Calculated properties

When TaHf3Sc3N8 [R-3m, no. 166] is calculated with r2SCAN meta-GGA, the unit-cell volume (hexagonal axes) is 540.5 Å³ and the number of atoms in the cell is 45.